Task: estimate the r2SCAN+rVV10 result for cubic Sn4Cs3Br12 [#229].
Answer: absorption cross section per unit volume of a small sphere in water from 400 to 700 nm 8.4 μm²/μm³ and absorption cross section per unit volume of a small sphere in water from 700 to 1350 nm 1.5 μm²/μm³

Task: estimate the r²SCAN result for orthorhombic NbTi2Zr [#51].
Answer: absorption cross section per unit volume of a small sphere in water from 400 to 700 nm 13 μm²/μm³ and absorption cross section per unit volume of a small sphere in water from 700 to 1350 nm 3.8 μm²/μm³

Task: estimate the r²SCAN result for tetragonal Ga12InMg3 [#123].
Answer: absorption cross section per unit volume of a small sphere in water from 400 to 700 nm 3.1 μm²/μm³ and absorption cross section per unit volume of a small sphere in water from 700 to 1350 nm 0.76 μm²/μm³

Q: What does r²SCAN give for hexagonal Cr5N6 [#193]?
A: The absorption cross section per unit volume of a small sphere in water from 400 to 700 nm is 9.4 μm²/μm³ and the absorption cross section per unit volume of a small sphere in water from 700 to 1350 nm is 2.3 μm²/μm³.

Task: estimate the r²SCAN result for Sc2NiGa8 [P4/mmm].
Answer: absorption cross section per unit volume of a small sphere in water from 400 to 700 nm 10 μm²/μm³ and absorption cross section per unit volume of a small sphere in water from 700 to 1350 nm 4.2 μm²/μm³

Task: estimate the r²SCAN result for orthorhombic ordered TiGa1.5Al1.5 [#47].
Answer: absorption cross section per unit volume of a small sphere in water from 400 to 700 nm 12 μm²/μm³ and absorption cross section per unit volume of a small sphere in water from 700 to 1350 nm 7.4 μm²/μm³

Q: What does r²SCAN give for cubic Cu3BaP3 [#223]?
A: The absorption cross section per unit volume of a small sphere in water from 400 to 700 nm is 32 μm²/μm³ and the absorption cross section per unit volume of a small sphere in water from 700 to 1350 nm is 4.0 μm²/μm³.

Q: What does r²SCAN give for Sc2MnGeC [P4/mmm]?
A: The absorption cross section per unit volume of a small sphere in water from 400 to 700 nm is 14 μm²/μm³ and the absorption cross section per unit volume of a small sphere in water from 700 to 1350 nm is 5.7 μm²/μm³.

Task: estimate the r²SCAN result for hexagonal PbCuDy [#186].
Answer: absorption cross section per unit volume of a small sphere in water from 400 to 700 nm 13 μm²/μm³ and absorption cross section per unit volume of a small sphere in water from 700 to 1350 nm 2.6 μm²/μm³

Q: What does r²SCAN give for hexagonal IrRhTa [#194]?
A: The absorption cross section per unit volume of a small sphere in water from 400 to 700 nm is 7.6 μm²/μm³ and the absorption cross section per unit volume of a small sphere in water from 700 to 1350 nm is 4.3 μm²/μm³.

Task: estimate the r²SCAN result for orthorhombic Zn2AuHf [#63].
Answer: absorption cross section per unit volume of a small sphere in water from 400 to 700 nm 15 μm²/μm³ and absorption cross section per unit volume of a small sphere in water from 700 to 1350 nm 4.7 μm²/μm³

Q: What does r²SCAN give for tetragonal PtRuNi2 [#123]?
A: The absorption cross section per unit volume of a small sphere in water from 400 to 700 nm is 8.7 μm²/μm³ and the absorption cross section per unit volume of a small sphere in water from 700 to 1350 nm is 1.7 μm²/μm³.

Task: estimate the r²SCAN result for hexagonal RhHf6As2 [#189].
Answer: absorption cross section per unit volume of a small sphere in water from 400 to 700 nm 14 μm²/μm³ and absorption cross section per unit volume of a small sphere in water from 700 to 1350 nm 4.0 μm²/μm³

Q: What does r²SCAN give for ThPb3 [Pm-3m]?
A: The absorption cross section per unit volume of a small sphere in water from 400 to 700 nm is 12 μm²/μm³ and the absorption cross section per unit volume of a small sphere in water from 700 to 1350 nm is 4.5 μm²/μm³.

Task: estimate the r²SCAN result for Cu3AuIn [Imma].
Answer: absorption cross section per unit volume of a small sphere in water from 400 to 700 nm 24 μm²/μm³ and absorption cross section per unit volume of a small sphere in water from 700 to 1350 nm 2.6 μm²/μm³

Task: estimate the r²SCAN result for orthorhombic RhZrAs [#62].
Answer: absorption cross section per unit volume of a small sphere in water from 400 to 700 nm 11 μm²/μm³ and absorption cross section per unit volume of a small sphere in water from 700 to 1350 nm 3.0 μm²/μm³